Simulation summary

ScNi2Si2 [I4/mmm], (103) surface
functional: RPBE
ΔE_H (RPBE): -0.23 eV
ΔE_S (RPBE): -1.88 eV
RPBE adsorption energy difference E_ads(H) − E_ads(S): 1.66 eV

CoS [P4/m]
functional: DFT (r2SCAN)
mean Bader basin volume V_Bader of Co: 12.6 Å^3
mean Bader basin volume V_Bader of S: 26.7 Å^3